{"compound": "F₅MoSn", "space_group": "C2/c", "method": "r2SCAN+U", "effective mass of electrons [mₑ]": 0.87}
{"compound": "BaCr₃La₃O₁₂Ti", "space_group": "P2/c", "method": "r2SCAN+U", "effective mass of electrons [mₑ]": 3.90}